{"compound": "TaRu2Al", "space_group": "I-4m2", "method": "r²SCAN-L", "cell volume [Å³]": 118.8, "number of atoms in the cell": 8, "volume per atom [Å³]": 14.85}
{"compound": "Sn6SiO8", "space_group": "F-43m, cubic", "method": "MACE-MPA-0+D3(BJ) (machine-learned potential)", "cell volume (60 atoms) [Å³]": 1072, "volume per atom [Å³]": 17.86}
{"compound": "L10 CoPt", "space_group": "P4/mmm, tetragonal", "method": "DFT (PBE)", "unit cell volume [Å³]": 27.05, "number of atoms in the cell": 2, "volume per atom [Å³]": 13.53}
{"compound": "Co3U2O8", "space_group": "Pnnm, orthorhombic", "method": "r²SCAN+U", "unit cell volume (Z = 2) [Å³]": 324.5}
{"compound": "Fe7Ni2", "space_group": "P-3m1", "method": "r2SCAN meta-GGA", "unit cell volume [Å³]": 104.4, "number of formula units Z": 1, "volume per atom [Å³]": 11.60}
{"compound": "LiCu", "space_group": "Pm-3m, cubic", "method": "r²SCAN+rVV10", "cell volume V [Å³]": 24.36, "number of formula units Z": 1}
{"compound": "RhVO4", "space_group": "P2/c, monoclinic", "method": "r²SCAN+U", "volume of the conventional unit cell [Å³]": 118.6, "number of formula units Z": 2}
{"compound": "YIn2GaO6", "space_group": "R3, rhombohedral", "method": "DFT (PBE)", "unit cell volume (hexagonal axes, 30 atoms) [Å³]": 381.0}
{"compound": "LiBe2Ge2", "space_group": "P4/nmm, tetragonal", "method": "PET-OMAD-S (machine-learned potential)", "unit cell volume [Å³]": 142.0, "number of atoms in the cell": 10, "volume per atom [Å³]": 14.20}
{"compound": "C12H12Br2N8", "space_group": "C2/c, monoclinic", "method": "r²SCAN+rVV10", "unit-cell volume [Å³]": 1488, "number of atoms in the cell": 136}
{"compound": "Cs2LiCr3F12", "space_group": "R-3m, rhombohedral", "method": "PBE+U", "conventional cell volume (hexagonal axes) [Å³]": 862.9, "number of atoms in the cell": 54}
{"compound": "PtZn2", "space_group": "P-3m1, trigonal", "method": "AM05", "conventional cell volume [Å³]": 42.28, "number of atoms in the cell": 3}